First-principles data

When AgCd₂GaTe₄ [I4̄2m, tetragonal] is calculated with DFT-HSE06, the magnetic moment is 0.00 μB/formula unit.
We ran DFT-r2SCAN on GeTa₈ [R3̄, rhombohedral] and found that its magnetic moment is 0.00 μB/formula unit.